{"compound": "CaNi2GaSi", "space_group": "I4mm", "method": "PET-OMat-S (machine-learned potential)", "volume of the unit cell (Z = 2) [Å³]": 162.0}
{"compound": "Al1 P1 S4", "space_group": "I222", "method": "DFT-LDA", "remark": "doubtful: it relaxed to a cell whose proportions differ from the given one's by over 8%", "unit cell volume [Å³]": 269.5, "number of atoms in the cell": 12}
{"compound": "ternary skutterudite Rh2Ge3Se3", "space_group": "R-3", "method": "r²SCAN", "volume of the conventional unit cell (hexagonal axes, 96 atoms) [Å³]": 1901}
{"compound": "Ga2Se2S", "space_group": "Imm2", "method": "r2SCAN+D4", "conventional cell volume (Z = 2) [Å³]": 237.6}
{"compound": "Cu3 S3 Se1 V1", "space_group": "R3m", "method": "GGA-PBEsol", "unit cell volume (hexagonal axes, 24 atoms) [Å³]": 462.7, "volume per atom [Å³]": 19.28}
{"compound": "Mn3FeS6", "space_group": "R-3", "method": "r²SCAN", "volume of the conventional unit cell (hexagonal axes, 30 atoms) [Å³]": 530.4}
{"compound": "Au1 In2", "space_group": "P-3m1", "method": "rSCAN", "unit cell volume (Z = 1) [Å³]": 70.54}
{"compound": "C4H16Mo4N2O14", "space_group": "P-1", "method": "r2SCAN+U+rVV10", "unit-cell volume [Å³]": 781.6, "number of formula units Z": 2}
{"compound": "K1 Mg1 Se3 Y1", "space_group": "Cmcm", "method": "r2SCAN+rVV10", "unit cell volume [Å³]": 673.7, "number of formula units Z": 4, "volume per atom [Å³]": 28.07}
{"compound": "RbKCeCl6", "space_group": "P-31c", "method": "r2SCAN+rVV10", "cell volume V [Å³]": 627.1, "number of formula units Z": 2, "volume per atom [Å³]": 34.84}
{"compound": "Ca4 Cd1 F10", "space_group": "R-3m", "method": "r²SCAN", "unit cell volume (hexagonal axes, 45 atoms) [Å³]": 600.3, "volume per atom [Å³]": 13.34}
{"compound": "Sr16ScCr7Sb8O48", "space_group": "I4/m", "method": "r2SCAN+U", "conventional cell volume [Å³]": 1974, "number of atoms in the cell": 160}
{"compound": "La2 O9 Sc3 Y1", "space_group": "P3m1", "method": "GGA-PBEsol", "unit cell volume [Å³]": 194.1, "number of atoms in the cell": 15, "volume per atom [Å³]": 12.94}
{"compound": "Ti14V8SiCH3Se42", "space_group": "R3", "method": "r2SCAN+rVV10", "volume of the unit cell (hexagonal axes, 207 atoms) [Å³]": 4583}
{"compound": "As3 Sc4 Se1", "space_group": "Cmmm", "method": "r²SCAN", "cell volume [Å³]": 327.4, "number of atoms in the cell": 16}
{"compound": "Ga1 Li1 O2", "space_group": "I41/amd", "method": "HSE", "volume of the unit cell (Z = 4) [Å³]": 138.2}
{"compound": "B2 IrAl", "space_group": "Pm-3m", "method": "r²SCAN", "volume of the conventional unit cell (2 atoms) [Å³]": 26.80}
{"compound": "NaLuPd6O8", "space_group": "Pm-3", "method": "r²SCAN", "volume of the unit cell [Å³]": 189.4, "number of atoms in the cell": 16}
{"compound": "vacancy-ordered double perovskite Cs2WCl6", "space_group": "Fm-3m", "method": "GGA-PBEsol", "remark": "doubtful", "unit cell volume [Å³]": 1063, "number of formula units Z": 4, "volume per atom [Å³]": 29.52}
{"compound": "Co3 Ga2 Mn1 W2", "space_group": "I4mm", "method": "MACE-MPA-0 (machine-learned potential)", "unit cell volume (16 atoms) [Å³]": 201.3}
{"compound": "ordered Sn0.1Ge0.3Si0.6", "space_group": "R3m", "method": "DFT-LDA", "unit cell volume (hexagonal axes) [Å³]": 642.0, "number of atoms in the cell": 30}
{"compound": "Hf1 N3 Ti2", "space_group": "Immm", "method": "rev-vdW-DF2", "unit-cell volume [Å³]": 123.0, "number of formula units Z": 2}
{"compound": "hcp La", "method": "optB88-vdW", "unit-cell volume (2 atoms) [Å³]": 77.69}
{"compound": "Fe1 Sb1 Zr1", "space_group": "Pnma", "method": "GGA-PBE", "unit-cell volume [Å³]": 220.1, "number of formula units Z": 4, "volume per atom [Å³]": 18.34}